1. Hf$_2$NbTiO$_8$ [I$\bar{4}$2m]: MACE-MPA-0+D3(BJ) (machine-learned potential) volume of the unit cell (Z = 2) 256.2 Å³, volume per atom 10.68 Å³
2. Ba$_4$PbTe$_5$ [I4/mmm]: PET-OMat-S (machine-learned potential) unit cell volume (Z = 2) 857.6 Å³
3. Mn$_4$C [Pm$\bar{3}$m]: DFT-r2SCAN unit cell volume 63.90 Å³, number of formula units Z 1, volume per atom 12.78 Å³
4. Ca$_4$LaTe$_5$ [I4/mmm]: DFT-PBEsol unit cell volume (Z = 2) 629.0 Å³
5. ScNbSi$_2$ [P2/c]: DFT-r2SCAN conventional cell volume (Z = 4) 261.3 Å³
6. MnFeZn4 [Immm]: DFT-PBEsol cell volume 154.9 Å³, number of atoms in the cell 12, volume per atom 12.91 Å³
7. GaAlO$_3$ [R3c]: DFT-PBEsol unit-cell volume (hexagonal axes, Z = 6) 272.4 Å³
8. WV$_2$ [Fd$\bar{3}$m]: DFT-r2SCAN unit-cell volume 337.4 Å³, number of formula units Z 8
9. matlockite-type BaHCl: PET-MAD-S 1.6 (machine-learned potential) volume of the unit cell (Z = 2) 139.4 Å³, volume per atom 23.24 Å³
10. K2NiF4-type Ca$_2$SiO$_4$ [I4/mmm]: MACE-MPA-0+D3(BJ) (machine-learned potential) unit cell volume (Z = 2) 149.3 Å³, volume per atom 10.66 Å³
11. HfTiO4 [Cmmm]: SevenNet-0+D3(BJ) (machine-learned potential) unit-cell volume 138.5 Å³, number of atoms in the cell 12
12. NaAlSiO4 [Cc]: DFT-HSE06 cell volume V (28 atoms) 370.4 Å³
13. Nb$_2$WSe$_2$S$_4$ [Cm]: r²SCAN+D4 cell volume V 362.0 Å³, number of atoms in the cell 18
14. RbLiZnS2 [I-4m2]: r²SCAN+rVV10 unit-cell volume (Z = 2) 211.6 Å³
15. Zr$_5$Os [C2/m]: r²SCAN+rVV10 unit cell volume (12 atoms) 252.2 Å³, volume per atom 21.02 Å³
16. Ga2Ge3Bi5 [P21/m]: r²SCAN+rVV10 cell volume (Z = 4) 1187 Å³